| crystal | theory | result |
|---|---|---|
| tetragonal Ta2Ni(110) on hexagonal lanthanum fluoride selenide (0001) | r2SCAN+rVV10 | closest atomic contact across the interface 2.54 Å; interface dipole potential step ΔV -0.73 eV |
| hexagonal zirconium(0001) on orthorhombic Bi2TeO5(100) | r2SCAN+rVV10 | closest atomic contact across the interface 1.86 Å; interface dipole potential step ΔV 0.331 eV |
| tetragonal ditantalum silicide (101) on orthorhombic nickel ferrite (100) [spinel (110)] | r2SCAN+rVV10 | closest atomic contact across the interface 2.04 Å; interface dipole potential step ΔV -0.99 eV |
| hexagonal beryllium(10-10) on orthorhombic bismuth indate (100), coincidence cell 4 | r2SCAN+rVV10 | closest atomic contact across the interface 1.57 Å; interface dipole potential step ΔV 0.661 eV |
| cubic YAG(110) on cubic cadmium selenide (110) | r2SCAN+rVV10 | closest atomic contact across the interface 2.15 Å |
| Fm-3m Al(100) on I4/mmm Sm2O2Te(101), fit 3 | r2SCAN+rVV10 | closest atomic contact across the interface 1.79 Å; interface dipole potential step ΔV 1.96 eV |
| cubic lanthanum dihydride (111) on orthorhombic beryllium silicon nitride (010) | r2SCAN+rVV10 | closest atomic contact across the interface 1.56 Å; interface dipole potential step ΔV -1.55 eV |
| Pa-3 PdAs2(100) on I-42d AgGaSe2(101) | r2SCAN+rVV10 | closest atomic contact across the interface 2.43 Å; interface dipole potential step ΔV 0.27 eV |
| hexagonal niobium diselenide (0001) on indium monoselenide (0001) [P-6m2] | r2SCAN+rVV10 | closest atomic contact across the interface 3.52 Å; interface dipole potential step ΔV 0.249 eV |
| tantalum nitride (10-10) [P-6m2] on tin selenide (010) [Cmcm] | r2SCAN+rVV10 | closest atomic contact across the interface 2.97 Å; interface dipole potential step ΔV 0.93 eV |
| CaF2-type nickel disilicide (111) on chalcopyrite-type CuPN2(110) | r2SCAN+rVV10 | closest atomic contact across the interface 1.75 Å; interface dipole potential step ΔV -0.565 eV |
| orthorhombic BaPd(010) on tetragonal InGaP2(001) [zincblende (100)] | r2SCAN+rVV10 | closest atomic contact across the interface 2.26 Å; interface dipole potential step ΔV -2.66 eV |
| Fd-3m Si(111) on Cm ScAl3N4(010) [wurtzite (11-20)] | r2SCAN+rVV10 | closest atomic contact across the interface 1.78 Å |
| body-centered cubic potassium(100) on rhombohedral lanthanum aluminate (01-12), coincidence cell 3 | r2SCAN+rVV10 | closest atomic contact across the interface 2.69 Å |
| hexagonal ZrNi3(10-10) on monoclinic hafnium oxide (10-1) | r2SCAN+rVV10 | closest atomic contact across the interface 1.95 Å; interface dipole potential step ΔV 0.47 eV |
| cubic ScPt3(111) on tetragonal manganese(II) fluoride (101) | r2SCAN+rVV10 | closest atomic contact across the interface 2.01 Å; interface dipole potential step ΔV -0.18 eV |